First-principles data

* Ni₂TiHfSi₂ in P2₁/m: PBE unit-cell volume 167.8 Å³, number of atoms in the cell 12